Calculated properties

Calculations on Eu2GeRuO8 (space group P1) with HSE06 yield a calculated minimum direct band gap of 2.38 eV.
Calculations on ZnB4S7 (space group C2) with DD-RSH-CAM with spin-orbit coupling yield a calculated smallest vertical gap relative to the band gap Eg, both from DD-RSH-CAM of 0.17 eV.
Calculations on electrons in Ruddlesden–Popper Cs2SnI2Cl2 (space group I4/mmm) with r2SCAN + SOC yield a maximum power factor divided by relaxation time at 300 K of 5.5 ×10¹⁰ W/(m K² s), a maximum power factor divided by relaxation time at 600 K of 18 ×10¹⁰ W/(m K² s) and a maximum power factor divided by relaxation time at 900 K of 35 ×10¹⁰ W/(m K² s).
Calculations on NaCu3F7 (space group C2/c) with r2SCAN yield an average electron effective mass of 5.90 m_e.
Calculations on ScTiIr (space group P-62m) with r2SCAN yield an average QTAIM charge of Sc of 1.59 e, an average QTAIM charge of Ti of 1.25 e and an average QTAIM charge of Ir of -2.84 e.
With HSE06 + SOC, we obtain for holes in La3Si6N11 (space group P4bm) a 900 K Seebeck coefficient when doped to 1e+18 carriers per cubic centimeter of 675 μV/K, a 900 K Seebeck coefficient when doped to 1e+19 carriers per cubic centimeter of 477 μV/K, a 900 K Seebeck coefficient when doped to 1e+20 carriers per cubic centimeter of 280 μV/K and a 900 K Seebeck coefficient when doped to 1e+21 carriers per cubic centimeter of 98 μV/K.
Calculations on Cs2Li2CdCl6 (space group C2/m) with r2SCAN+rVV10 shifted to the HSE06 gap yield a RI at 589 nm (vibration direction 15° from a) of 1.68, a RI at 589 nm (along b) of 1.68 and a refractive index at 43° from [001] at a wavelength of 589 nm of 1.69.
Calculations on CsNpSeS (space group P-3m1) with r2SCAN+rVV10 shifted to the HSE06 gap yield a calculated E_onset − Eg of 0.45 eV, a direct optical absorption onset E_onset at 10 μm⁻¹ of 1.78 eV, a direct absorption coefficient at 589 nm of 19 per μm and a maximum theoretical PV efficiency for a 0.5-micrometer-thick absorber (direct absorption only) of 19.8 %.
Calculations on NiAlGe (space group F-43m) with r2SCAN yield a magnetic moment of 0.00 μB per atom.
Calculations on Fe3Co7 (space group Cmmm) with r2SCAN yield a calculated band gap Eg of 0.00 eV.
With r2SCAN with HSE06 band edges, we obtain for largely disordered BaRu on amorphous HfO2 (remark: a learned potential made the glass; doubtful) a p-type SBH of 4.565 eV.
With r2SCAN, we obtain for CaY4In5 (space group P4/mmm) a bulk elastic modulus of 55 GPa.
Calculations on fcc YH2 with r2SCAN yield a wavelength at the reflectance minimum of 710 nm and a reflectance at the local minimum of the reflection spectrum of 1 %.
Calculations on CoAuSb2 (space group P-3m1) with r2SCAN yield an avg. spin mag. moment per Co (own + induced) of 0.56 Bohr magnetons.
Calculations on AgCd2AlTe4 (space group I-42m) (under biaxial strain of -1.5% in the (001) plane) with TM yield a strain energy Es of 1.815 meV per atom and an avg. in-plane stress (+ = tension) of -0.571 GPa.
With PET-OMat-S (machine-learned potential), we obtain for ZrTa6Nb2 (space group P-3m1) a Voigt–Reuss–Hill shear modulus of 28.32 GPa, an E_VRH of 80.22 GPa, a C11 of 195.3 GPa, a C12 of 142.5 GPa, a C13 of 141.6 GPa and a C33 of 192.7 GPa.